Simulation summary

## Al3As2Sb (Immm)
r²SCAN results
density of states within about 0.2 eV of the Fermi level: 0.284 states/eV per atom

## Ca2Au6In (Fm-3m)
r²SCAN results
density of states within about 0.2 eV of the Fermi level: 0.237 states/eV per atom

## Al2Ir (C2/m)
GGA-PBEsol results
density of states within about 0.2 eV of the Fermi level: 0.389 states/eV per atom
shear modulus (Hill average): 68.03 GPa
Young's modulus (Hill average): 177.7 GPa
Drude plasma energy (mean over directions): 4.723 eV
resistivity times mean free path, ρλ (mean over directions): 13.63 10⁻¹⁶ Ω m²
Poisson's ratio (Hill average): 0.306

## URuIn5 (P4/mmm)
LDA (VWN) results
remark: not the ground state
density of states within about 0.2 eV of the Fermi level: 1.325 states/eV per atom
spin polarisation near the Fermi level: 53.46 %
largest spin moment on one atom: 1.957 μB

## MnCo2In3 (Cmmm)
GGA-PBEsol results
density of states within about 0.2 eV of the Fermi level: 0.731 states/eV per atom
spin polarisation near the Fermi level: -44.00 %
shear modulus (Hill average): 49.33 GPa
Young's modulus (Hill average): 128.9 GPa
largest spin moment on one atom: 3.129 μB
Poisson's ratio (Hill average): 0.307

## Nb2Au, (100)-oriented slab, about 8 Å thick, with Ta for the outermost Nb
r²SCAN results
density of states within about 0.2 eV of the Fermi level: 0.712 states/eV per atom

## Pt7Ni4 (P-1), (100) face, 4.5 Å film
GGA-PBEsol results
density of states within about 0.2 eV of the Fermi level: 1.877 states/eV per atom
spin polarisation near the Fermi level: -38.43 %
largest spin moment on one atom: 0.797 μB

## DyAg2In (Fm-3m)
HSE results
density of states within about 0.2 eV of the Fermi level: 1.875 states/eV per atom
spin polarisation near the Fermi level: -86.40 %
largest spin moment on one atom: 4.981 μB